Simulation summary

oxygen defect in Al43Ga3In2N48 | HSE (32% exact exchange) | energy over the unstrained binaries 29 meV per cation